[rev-vdW-DF2] MnSnN₂ (space group P3m1) (remark: another spin order may be lower): magnetic moment = 2.35 μB per formula unit
[r2SCAN] ScCoPdIn (space group F4̄3m) (remark: other calculations of this phase find no net moment): magnetic moment = 1.18 μB per formula unit
[r2SCAN] Ba₆Sr₂₃ (space group Fm3̄m): magnetic moment = 2.06 μB per formula unit
[r2SCAN] cubic barium metastannate: magnetic moment = 0.00 μB per formula unit